First-principles data

Formula & Symmetry & System & Theory & Remark & Result \\
\hline
Y2ScAlO6 & P21/c & - & r2SCAN shifted to the HSE06 gap & - & refractive index at long wavelengths 1.95; electronic permittivity 3.82; refractive index at 589 nm 1.98; birefringence at long wavelengths 0.036; birefringence at 589 nm 0.038; Abbe number 50 \\
inverse spinel Fe₂NiO₄ & Imma & - & revPBE & the same as without the splitting, since it is a metal in revPBE & highest phonon at Γ with LO-TO splitting 584 cm⁻¹ \\
spinel Ga₂O₄Zn & - & electrons as charge carriers & HSE06 + SOC & - & highest power factor over relaxation time (300 K) 2.2 ×10¹⁰ W/(m K² s); highest power factor over relaxation time (600 K) 6.0 ×10¹⁰ W/(m K² s); highest power factor over relaxation time (900 K) 11 ×10¹⁰ W/(m K² s) \\
P-4m2 AlInAs2(112) [zincblende (110)] on I4/mmm CaO2(001) & - & - & r2SCAN+rVV10 with HSE06 band edges & - & valence offset (film less substrate) 1.76 eV; conduction offset (film less substrate) -1.95 eV \\
F₃O₃V₂ & P1 & - & r2SCAN+U & - & electron density of states mass 5.1 m_e; effective density of conduction states at 300 K 2.9e+20 per cm³; distance to the next conduction band of its spin 0.23 eV; hole density of states mass 18 m_e; effective density of valence states at 300 K 1.9e+21 per cm³; distance to the next valence band of its spin 0.11 eV \\
AlAsO₄ (112) & I4̄ & terminated by half a layer of O over 2 O and AlAs, from the bulk band edges & HSE & - & surface ionization energy 10.91 eV \\
CV₃ & Pnma & - & r²SCAN & - & density of states within about 0.4 eV of the Fermi level 0.755 states/eV per atom; energy relative to the Cmcm structure 24.22 meV/atom \\
CaMg₂O₇Ti₂ & Cmc2₁ & - & HSE & - & computed band gap 4.21 eV \\
Ca₂GeS₃ & Immm & - & HSE & - & computed least direct gap 2.34 eV; computed band gap with spin-orbit coupling 2.17 eV \\
kanonaite (AlMnO₅Si) & - & - & r2SCAN + SOC & - & magnetic anisotropy constant 0.65 MJ/m³; magnetic anisotropy energy 0.37 meV per magnetic atom \\
Ba₅Ca₂O₁₅Ta₃ & I4/m & - & r²SCAN & - & field gradient Vzz (Ca) 1.43 ×10²¹ V/m²; field gradient's asymmetry (Ca) 0.30; quadrupole coupling size (Ca) 1.41 MHz; highest NQR line (Ca) 0.299 MHz \\
ordered Ge₀.₃₁₂₅Si₀.₆₈₇₅ & Cm & Sb replacing Ge, 2a site at (0.87, 0, 0.06) & r2SCAN with HSE06 band edges & - & transition level above valence band (+1/0) 1.02 eV; transition level below conduction band (+1/0) 0.03 eV \\
As₂BaMgSr & Cmc2₁ & electrons as charge carriers & HSE06 + SOC & - & Seebeck coefficient at 600 K (doping 1e+18 per cm³) -483 μV/K; Seebeck coefficient at 600 K (doping 1e+19 per cm³) -288 μV/K; Seebeck coefficient at 600 K (doping 1e+20 per cm³) -120 μV/K \\
cubic ZrRu(111)/hexagonal MoTe₂(0001) junction & - & - & r2SCAN+rVV10 & - & shortest distance across 2.60 Å; interface dipole -0.15 eV \\
Sr3Mg7Pd4 & C2/m & - & r²SCAN & - & states at the Fermi level per eV per atom of its element (Sr 4d) 0.64; states at the Fermi level per eV per atom of its element (Pd 4d) 0.11 \\
T′-CuO₄Pr₂ & - & - & r2SCAN+U & - & free path beyond which half of the heat is carried at 300 K by the Boltzmann equation in r2SCAN+U 14.2 nm; share of the heat-carrying phonons' scattering that is by four-phonon collisions at 300 K by the Boltzmann equation in r2SCAN+U 7.0 %; share of the lattice thermal conductivity in r2SCAN+U at 300 K that is left in grains of 50 nm 64.2 % \\